Calculated properties

Compound	Symmetry	Method	Result
tetragonal BaSrAsCl	P4/mmm	DFT-PBEsol	unit cell volume (4 atoms) 126.3 Å³; volume per atom 31.56 Å³
NiPS3	C2/m	vdW-DF2	unit cell volume (20 atoms) 415.2 Å³
monoclinic HfTaNb<sub>2</sub>N<sub>4</sub>	P2/m	DFT (LDA)	unit cell volume 84.30 Å³; number of atoms in the cell 8
tetragonal Be<sub>24</sub>C<sub>9</sub>N<sub>4</sub>	I4/m	DFT-r2SCAN	unit cell volume 506.2 Å³; number of formula units Z 2
AlGa3N4	Amm2	PET-MAD-S 1.6+D3(BJ) (machine-learned potential)	unit cell volume 176.6 Å³; number of formula units Z 2; volume per atom 11.04 Å³
orthorhombic MgB<sub>2</sub>Si<sub>2</sub>	Pnnm	DFT-r2SCAN	unit cell volume 137.3 Å³; number of atoms in the cell 10
monoclinic LaAg<sub>3</sub>Sn<sub>2</sub>	C2/m	DFT-r2SCAN	unit cell volume 556.3 Å³; number of formula units Z 4; volume per atom 23.18 Å³
1T-SiTe<sub>2</sub>	-	SCAN+rVV10	unit cell volume 83.77 Å³; number of atoms in the cell 3
orthorhombic WAlO<sub>4</sub>	Pmmm	DFT-PBEsol	unit cell volume 122.8 Å³; number of formula units Z 2
trigonal RhCu<sub>2</sub>Be<sub>3</sub>	P-3m1	DFT-r2SCAN	unit cell volume (6 atoms) 59.58 Å³
hexagonal Lu<sub>3</sub>InN<sub>2</sub>	P6<sub>3</sub>/mmc	DFT-PBEsol	unit cell volume 202.9 Å³; number of formula units Z 2
triclinic In<sub>2</sub>AlGaB<sub>2</sub>N<sub>6</sub>	P1	PET-OMat-S (machine-learned potential)	unit cell volume 137.6 Å³; number of formula units Z 1